{"compound": "Ba2MgSe4Sr", "space_group": "P2/m", "method": "HSE06", "mean Se–neighbor distance (6 nearest neighbors) [Å]": 3.140}